First-principles data

When NASICON-type RbTi2P3O12 is calculated with DFT-r2SCAN, the vibrational entropy (50 K) is 27 J/(mol K), the vibrational entropy (100 K) is 83 J/(mol K), the vibrational entropy (200 K) is 203 J/(mol K), the vibrational entropy (298 K) is 308 J/(mol K), the vibrational entropy (600 K) is 551 J/(mol K) and the vibrational entropy (1000 K) is 760 J/(mol K).
When SnCdAg2Te4 [I-42m] is calculated with r2SCAN+rVV10, the vibrational entropy (50 K) is 92.0 J/(mol K), the vibrational entropy (100 K) is 187.2 J/(mol K), the vibrational entropy (200 K) is 310.4 J/(mol K), the vibrational entropy (298 K) is 387.2 J/(mol K), the vibrational entropy (600 K) is 524.8 J/(mol K) and the vibrational entropy (1000 K) is 626.4 J/(mol K).
We ran r2SCAN, quasi-harmonic to first order, at constant pressure, with the electrons' part, if any on YTi4N6 [Cmcm] and found that its heat capacity at constant pressure at 300 K by r2SCAN is 206 J/(mol K).
We ran PBEsol+DMFT on a film with its surfaces parallel to the (001) planes of Cr2W (thickness ~13 Å, Mn replacing the outermost Cr atoms) and found that its electronic heat capacity coefficient γ is 9.357 mJ/(mol K²).
We ran PBEsol+DMFT on AlRu2Co2Ti3 [C2/m] and found that its electronic heat capacity coefficient γ is 23.776 mJ/(mol K²).
When Cu2ZrTeSeS [C2/m] is calculated with DFT-r2SCAN, the isochoric heat capacity (50 K) is 50.4 J/(mol K), the isochoric heat capacity (100 K) is 99.0 J/(mol K), the isochoric heat capacity (200 K) is 132.0 J/(mol K), the isochoric heat capacity (298 K) is 141.0 J/(mol K), the isochoric heat capacity (600 K) is 147.6 J/(mol K) and the isochoric heat capacity (1000 K) is 148.8 J/(mol K).
When PtNiMo2 [Pmm2] is calculated with DFT-r2SCAN, the energy above hull is 41 meV/atom, the cohesive energy is 5.55 eV/atom, the states at Fermi level is 0.73 per eV per atom, the unenhanced Sommerfeld coefficient is 6.88 mJ/(mol K²), the density is 13.08 g/cm³ and the formation energy with spin-orbit coupling is -0.151 eV/atom.
We ran DFT-r2SCAN on InTi4N [Cmcm] and found that its energy above hull is 66 meV/atom, its cohesive energy is 5.12 eV/atom, its states at Fermi level is 0.60 per eV per atom, its unenhanced Sommerfeld coefficient is 8.46 mJ/(mol K²) and its density is 5.81 g/cm³.